{"formula": "Sc6Co5Ir", "sg": "Cmmm", "xc": "r²SCAN", "total spin moment per formula unit [μB]": 0.00}
{"formula": "Nb₂I₇Br", "sg": "Cc", "xc": "r²SCAN+D4", "total magnetic moment per formula unit [μB]": 0.00}
{"formula": "LaCu2O4", "sg": "I41/a", "xc": "GGA-PBEsol", "remark": "other calculations of this phase find no net moment", "total spin moment per formula unit [μB]": 0.82}
{"formula": "PtCoZnGa", "sg": "F4̄3m", "xc": "HSE03", "remark": "not the ground state", "total magnetic moment per formula unit [μB]": 1.68}